Simulation summary

Calculations on orthorhombic Sc₅ZrAl₆ (Immm, #71) with r²SCAN yield a Sc-3d N(EF) per eV per Sc atom of 0.64, a Zr-4d N(EF) per eV per Zr atom of 0.99 and an Al-3p N(EF) per eV per Al atom of 0.091.

With r²SCAN, we obtain for tetragonal YCu₂Al₉ (I4₁/amd, #141) an Y-4d N(EF) per eV per Y atom of 0.91, a Cu-3d N(EF) per eV per Cu atom of 0.12 and an Al-3p N(EF) per eV per Al atom of 0.27.

Calculations on tetragonal In₂Sn₂Bi (I4/mmm, #139) with r2SCAN+rVV10 yield an In-5s N(EF) per eV per In atom of 0.13, an In-5p N(EF) per eV per In atom of 0.24, a Sn-5s N(EF) per eV per Sn atom of 0.090, a Sn-5p N(EF) per eV per Sn atom of 0.37, a Bi-6s N(EF) per eV per Bi atom of 0.046 and a Bi-6p N(EF) per eV per Bi atom of 0.49.

Calculations on tetragonal CaAuAl₆ (P4/mmm, #123) with r²SCAN yield a Ca-3d N(EF) per eV per Ca atom of 0.12, an Au-5d N(EF) per eV per Au atom of 0.016 and an Al-3p N(EF) per eV per Al atom of 0.15.

With r²SCAN, we obtain for tetragonal MgZr₂TiC (P4/mmm, #123) a Zr-4d N(EF) per eV per Zr atom of 0.32, a Ti-3d N(EF) per eV per Ti atom of 0.67 and a C-2p N(EF) per eV per C atom of 0.035.

With r²SCAN, we obtain for orthorhombic Hf₆MnZn₅ (Immm, #71) a Hf-5d N(EF) per eV per Hf atom of 0.63, a Mn-3d N(EF) per eV per Mn atom of 0.19 and a Zn-3d N(EF) per eV per Zn atom of 0.010.

With r²SCAN, we obtain for VWRh6 (P4/mmm) a V-3d N(EF) per eV per V atom of 0.77, a W-5d N(EF) per eV per W atom of 0.37 and a Rh-4d N(EF) per eV per Rh atom of 0.54.

With r²SCAN, we obtain for Zr2Rh2Au (P4/mbm) a Zr-4d N(EF) per eV per Zr atom of 0.91, a Rh-4d N(EF) per eV per Rh atom of 0.35 and an Au-5d N(EF) per eV per Au atom of 0.066.

With r²SCAN, we obtain for orthorhombic Sr₃Rh₃Zn (Cmcm, #63) a Sr-4d N(EF) per eV per Sr atom of 0.14, a Rh-4d N(EF) per eV per Rh atom of 0.73 and a Zn-3d N(EF) per eV per Zn atom of 0.021.

Calculations on Y2Au4Zn3 (Cmce) with r²SCAN yield an Y-4d N(EF) per eV per Y atom of 1.02, an Au-5d N(EF) per eV per Au atom of 0.075 and a Zn-3d N(EF) per eV per Zn atom of 0.010.

Calculations on orthorhombic Sr₂LaPd (Cmcm, #63) with r²SCAN yield a Sr-4d N(EF) per eV per Sr atom of 0.57, a La-5d N(EF) per eV per La atom of 1.26, a La-4f N(EF) per eV per La atom of 0.078 and a Pd-4d N(EF) per eV per Pd atom of 0.089.

With r²SCAN, we obtain for Sr3Ge4Si2 (C2/m) a Sr-4d N(EF) per eV per Sr atom of 0.30, a Ge-4s N(EF) per eV per Ge atom of 0.055, a Ge-4p N(EF) per eV per Ge atom of 0.25 and a Si-3p N(EF) per eV per Si atom of 0.29.